First-principles data

Task: estimate the r²SCAN+U result for FeP2O7 (P21).
Answer: mean spins with what they induce (Fe) 4 μB

Task: estimate the r2SCAN result for trigonal RhMgF6 (No. 149).
Answer: mean Bader charge (Mg) 1.81 e, mean Bader charge (Rh) 2.07 e and mean Bader charge (F) -0.65 e

Q: What does a learned potential give for melt-quenched amorphous Ge–As–Te–Se (26 at.% Ge, 22 at.% As, 33.8 at.% Te and 18.2 at.% Se)?
A: The density is 4.891 g/cm³, the number density is 31.716 atoms/nm³ and the mean coordination is 2.785.

Q: What does GAM give for orthorhombic InPdNiCoSb (No. 26) (2 + 2 superlattice) (remark: doubtful: it includes the strain energy of another functional's geometry)?
A: The energy of formation is -0.1 eV per atom.

Task: estimate the r²SCAN+DMFT at 600 K with a fixed double counting result for Fe3CoSi4 (P31) (double counting: fixed, bands: r2scan, kelvin: 600).
Answer: resistivity's change with a tenth of the assumed scattering rate 39 % and paramagnet's electronic thermal conductivity at 600 K by DMFT 3.6 W/(m K)

Q: What does r2SCAN give for Ba4RhPd (P21/c)?
A: The net moment is 0.1 μB per atom.

Task: estimate the r2SCAN result for monoclinic Ti7As4 (No. 12).
Answer: nearest neighbours (Ti–As) 2.50 Å

Task: estimate the r2SCAN result for orthorhombic UO2Br2 (No. 62).
Answer: energy above hull 0.0 meV/atom, cohesive energy 5.14 eV/atom, density 6.05 g/cm³ and formation energy with spin-orbit coupling -2.398 eV/atom
As measured, UO2Br2 (phase not stated) has a formation enthalpy of -1137.4 kJ/mol, or -2.3577 eV/atom (298.15 K, solution calorimetry).

Q: What does r2SCAN give for monoclinic Sn3Pt2MgCa2 (No. 8)?
A: The plasma frequency is 3.81 eV, the rms Fermi velocity is 5.73 ×10⁵ m/s, the resistivity times mean free path is 21.7 ×10⁻¹⁶ Ω m², the lowest plasma frequency is 3.31 eV, the highest plasma frequency is 4.57 eV and the resistivity times mean free path along best axis is 15.6 ×10⁻¹⁶ Ω m².

Task: estimate the r²SCAN + SOC result for holes in PbIF (P4/nmm).
Answer: highest power factor over relaxation time (with a coefficient of at least 100 microvolt per K, 300 K) 10 ×10¹⁰ W/(m K² s)

Task: estimate the r²SCAN shifted to the HSE06 gap result for orthorhombic Sr5B3O9F (No. 62).
Answer: refractive index at long wavelengths 1.67, electronic permittivity 2.78, refractive index at 589 nm 1.68, birefringence at long wavelengths 0.018, birefringence at 589 nm 0.019 and Abbe number 64

Q: What does r²SCAN+rVV10 give for monoclinic La6As5Te (No. 12)?
A: The elastic constant (C11) is 123 GPa, the elastic constant (C12) is 36.7 GPa, the elastic constant (C13) is 50.9 GPa, the elastic constant (C22) is 124 GPa, the elastic constant (C23) is 50.8 GPa and the elastic constant (C33) is 110 GPa.

Q: What does LDA give for KBrCl2 (R-3m)?
A: The elastic constant C13 is 11.16 GPa, the elastic constant C33 is 42.11 GPa, the elastic constant C44 is 9.29 GPa, the Poisson's ratio (Hill average) is 0.353, the longitudinal speed of sound in a polycrystal is 3.095 km/s and the transverse speed of sound in a polycrystal is 1.475 km/s.

Q: What does r2SCAN give for the (001) face of triclinic Mo4MgSrO14 (No. 2)?
A: The surface energy is 0.2 J/m².

Task: estimate the r²SCAN+rVV10 with HSE06 band edges result for zinc chromite (111) deposited on hexagonal molybdenum ditelluride (0001).
Answer: valence offset (film less substrate) -1.65 eV and conduction offset (film less substrate) 1.39 eV

Task: estimate the r2SCAN result for orthorhombic AlCu14Si (No. 38).
Answer: energy of formation 0.0 eV per atom

Task: estimate the r2SCAN result for Pt2NiIn (P4/mmm).
Answer: states at Fermi level with spin-orbit coupling 0.56 per eV per atom

Q: What does r2SCAN give for YHf2F11 (Ibam)?
A: The energy above hull is 7 meV/atom, the cohesive energy is 6.08 eV/atom, the density is 5.41 g/cm³ and the formation energy with spin-orbit coupling is -4.184 eV/atom.

Q: What does PBEsol give for monoclinic TlKGe2H6 (No. 6) (remark: without LO-TO splitting)?
A: The top optical phonon is 1716 cm⁻¹.

Task: estimate the PBEsol result for Ba3Ca2Nb4O15 (P3m1).
Answer: mean electron mass 0.80 electron masses

Task: estimate the r²SCAN+rVV10 result for K3Na3MgBr8 (R-3m).
Answer: electron density of states mass 0.38 m_e, effective density of conduction states at 300 K 5.8e+18 per cm³, distance to the next conduction band 1.32 eV, hole mass 3.8 m_e, hole density of states mass 7.0 m_e and effective density of valence states at 300 K 4.6e+20 per cm³

Task: estimate the r2SCAN result for rhombohedral LiO8 (No. 166).
Answer: colour CIELAB (L*) 29, colour CIELAB (a*) -3, colour CIELAB (b*) -18 and colour CIELAB (C*) 18

Q: What does r²SCAN with HSE06 band edges give for a MgLa contact to germanium (110) (remark: this method failed its lab check)?
A: The electron barrier is 0.54 eV.

Q: What does r2SCAN give for cubic La12Si6Bi (No. 204)?
A: The electrons per atom (filled shells, La 5d) is 2.2, the band centre from the Fermi level (filled shells, La 5d) is -1.48 eV, the electrons per atom (filled shells, La 4f) is 0.1, the band centre from the Fermi level (filled shells, La 4f) is -1.36 eV, the electrons per atom (filled shells, Si 3p) is 2.8 and the band centre from the Fermi level (filled shells, Si 3p) is -2.23 eV.

Q: What does r2SCAN give for InGa2 (I4/mmm) (+3% biaxial strain in the (001) plane)?
A: The lattice constant a is 3.483 Å.

Task: estimate the r2SCAN result for CdBe7S5Se3 (P3m1) (+1% biaxial strain in the (0001) plane).
Answer: static permittivity 8

Task: estimate the r²SCAN+rVV10 result for monoclinic C13H9N3O5 (No. 4).
Answer: electron density of states mass 6.1 m_e, effective density of conduction states at 300 K 3.8e+20 per cm³, distance to the next conduction band 0.00 eV, hole mass 20 m_e, hole density of states mass 11 m_e and effective density of valence states at 300 K 9.7e+20 per cm³

Q: What does r2SCAN give for hexagonal Ni2P (No. 189)?
A: The mean linear thermal expansion (100 K) is 10.1 ppm/K, the mean linear thermal expansion (200 K) is 14.2 ppm/K, the mean linear thermal expansion (300 K) is 15.6 ppm/K, the mean linear thermal expansion (400 K) is 16.2 ppm/K and the mean linear thermal expansion (500 K) is 16.5 ppm/K.
Measurements on it find a linear thermal expansion coefficient of 15.05 10⁻⁶/K (300 to 1073 K).

Task: estimate the r²SCAN+rVV10 shifted to the HSE06 gap result for monoclinic SnN2Se2 (No. 12).
Answer: refractive index at 589 nm (perpendicular to the ab plane) 2.38, refractive index at 589 nm (along b) 2.81 and refractive index at 589 nm (along a) 2.83

Task: estimate the r2SCAN result for Cr4RuPd (F-43m).
Answer: net moment 0.0 μB per atom

Q: What does HSE12 give for tetragonal InSc2Y3N6 (No. 123) (remark: without LO-TO splitting)?
A: The top optical phonon is 676 cm⁻¹.

Task: estimate the r²SCAN+U+rVV10 result for orthorhombic TiIBr2 (No. 38).
Answer: energy above hull 25 meV/atom, density 4.32 g/cm³ and formation energy with spin-orbit coupling -1.234 eV/atom